Calculated properties

Cu2FeSc2RhO7 in R3m
functional: r2SCAN+U
magnetisation with non-collinear order allowed: 0.00 T
net magnetic moment per magnetic atom with unconstrained spin directions: 0.00 μ_B